1. D022 hafnium trialuminide: PET-OMat-S (machine-learned potential) lowest Γ-point phonon frequency excluding acoustic modes (imaginary reported as negative) 140.1 1/cm
2. VTiSn$_{2}$C$_{4}$ (P3m1), in the HfTiSn$_{2}$C$_{4}$ lattice: GGA-PBEsol lowest Γ-point phonon frequency excluding acoustic modes (imaginary reported as negative) 60.07 1/cm
3. Ti$_{4}$ZnC$_{2}$Sb (P$\bar{6}$m2): PET-OMat-S (machine-learned potential) lowest Γ-point phonon frequency excluding acoustic modes (imaginary reported as negative) 73.72 1/cm
4. monoclinic BaCaIn2AsP (No. 12): GGA-PBEsol lowest Γ-point phonon frequency excluding acoustic modes (imaginary reported as negative) 46.26 1/cm
5. B$_{2}$NP (P3m1), at a pressure of 4 GPa: GGA-PBEsol lowest Γ-point phonon frequency excluding acoustic modes (imaginary reported as negative) 264.3 1/cm
6. Y$_{2}$SiSe (R$\bar{3}$m): PET-OMat-S (machine-learned potential) lowest Γ-point phonon frequency excluding acoustic modes (imaginary reported as negative) 128.2 1/cm
7. LiCuGa2Se4 (I-42m), +1% uniaxial strain along [100]: GGA-PBEsol lowest Γ-point phonon frequency excluding acoustic modes (imaginary reported as negative) 66.24 1/cm
8. AgZnScSe$_{3}$ (Cm), in the AgZnGaSe$_{3}$ lattice: HSE lowest Γ-point phonon frequency excluding acoustic modes (imaginary reported as negative) 15.61 1/cm